First-principles data

Formula, Space group, Case, experimental value, Theory, Result
Ba2In2O5, Ima2, -, -, DFT-r2SCAN, vibrational entropy (50 K) 25.2 J/(mol K); vibrational entropy (100 K) 79.2 J/(mol K); vibrational entropy (200 K) 175.5 J/(mol K); vibrational entropy (298 K) 247.5 J/(mol K); vibrational entropy (600 K) 391.5 J/(mol K); vibrational entropy (1000 K) 503.1 J/(mol K)
α-TiCr2, -, -, "standard entropy = 86.5 J/(mol K) (cubic, 298 K)", DFT-r2SCAN, vibrational entropy (50 K) 1.8 J/(mol K); vibrational entropy (100 K) 13.2 J/(mol K); vibrational entropy (200 K) 44.1 J/(mol K); vibrational entropy (298 K) 69.0 J/(mol K); vibrational entropy (600 K) 117.9 J/(mol K); vibrational entropy (1000 K) 155.4 J/(mol K)
Ti5Al3 intermetallic, I4/mcm, -, -, PBEsol+DMFT, electronic heat capacity coefficient γ 51.208 mJ/(mol K²)
tungsten iron carbide (W3Fe3C), Fd-3m, -, -, DFT-r2SCAN, energy above hull 91 meV/atom; cohesive energy 6.46 eV/atom; states at Fermi level 0.70 per eV per atom; unenhanced Sommerfeld coefficient 11.55 mJ/(mol K²); density 13.92 g/cm³; formation energy with spin-orbit coupling 0.049 eV/atom
CuAlSTe, I212121, -, -, DFT-r2SCAN, lowest optical phonon at the zone centre (negative if imaginary) 56.76 cm⁻¹; mean linear thermal expansion coefficient at 300 K 9.478 10⁻⁶/K; mean Grüneisen parameter at 300 K 1.147; heat capacity at constant pressure at 300 K 91.72 J/(mol K); entropy at 298.15 K 131.00 J/(mol K)
rhombohedral Ca3SiO5, -, -, "heat capacity = 41.01 cal/(mol K) (hatrurite, 298 K)", "r2SCAN, quasi-harmonic to first order, at constant pressure, with the electrons' part, if any", heat capacity at constant pressure at 300 K by r2SCAN 171.0 J/(mol K)
PtIn intermetallic, C2/m, -, -, DFT-r2SCAN, vibrational entropy (50 K) 14.4 J/(mol K); vibrational entropy (100 K) 37.4 J/(mol K); vibrational entropy (200 K) 68.0 J/(mol K); vibrational entropy (298 K) 87.0 J/(mol K); vibrational entropy (600 K) 121.4 J/(mol K); vibrational entropy (1000 K) 146.8 J/(mol K)
thulium zirconium telluride (TmZr2Te3), P-62m, element: Te, -, "a learned potential, harmonic, on a structure that the potential relaxed and DFT didn't", ratio of the lowest phonon gap's upper edge to its lower (1 if there is no gap) by a learned potential 1; zero-point energy by a learned potential 25.4 meV per atom; vibrational entropy at 298 K by a learned potential 225.6 J/(mol K); mean frequency of Te's vibrations by a learned potential 133 cm⁻¹; root-mean-square displacement of Te along one axis at 298 K by a learned potential 0.074 Å
strontium silver arsenide (SrAgAs), P63/mmc, -, -, PET-OMAD-S (machine-learned potential), entropy at 298.15 K 128.22 J/(mol K)
Ca2Zn6Sn intermetallic, P-3m1, -, -, DFT-r2SCAN, energy above hull 86 meV/atom; cohesive energy 2.09 eV/atom; states at Fermi level 0.32 per eV per atom; unenhanced Sommerfeld coefficient 6.84 mJ/(mol K²); density 5.62 g/cm³; formation energy with spin-orbit coupling -0.286 eV/atom
titanium telluride (TiTe), Pnma, -, -, PBEsol+DMFT, electronic heat capacity coefficient γ 4.640 mJ/(mol K²)
Ti5NiSb3, P63/mcm, "double counting: fixed, bands: pbesol, kelvin: 600", -, PBEsol+DMFT at 600 K with a fixed double counting, "magnetic ions' share of the states at the poorer edge of the gap by DMFT, taken as 0 if there is no gap or a wide band sets it 0.00 %; electronic heat capacity coefficient by DMFT 23.4 mJ/(mol K²)"
sodium magnesium chloride (Na6MgCl8), Fm-3m, -, -, "a learned potential, quasi-harmonic to first order, at constant pressure, on a structure that the potential relaxed and DFT didn't", heat capacity at constant pressure at 300 K by a learned potential 369 J/(mol K)
cesium dysprosium zinc telluride (CsDyZnTe3), Cmcm, -, -, "r2SCAN+rVV10, quasi-harmonic to first order, at constant pressure, with the electrons' part, if any", heat capacity at constant pressure at 300 K by r2SCAN 149.4 J/(mol K)
Ac2NI2Cl, Ibam, -, -, r2SCAN+rVV10, isochoric heat capacity (50 K) 69.0 J/(mol K); isochoric heat capacity (100 K) 105.0 J/(mol K); isochoric heat capacity (200 K) 130.2 J/(mol K); isochoric heat capacity (298 K) 139.8 J/(mol K); isochoric heat capacity (600 K) 147.0 J/(mol K); isochoric heat capacity (1000 K) 148.8 J/(mol K)
rhodium silicide (RhSi), Pnma, -, -, PBEsol+DMFT, electronic heat capacity coefficient γ 1.614 mJ/(mol K²)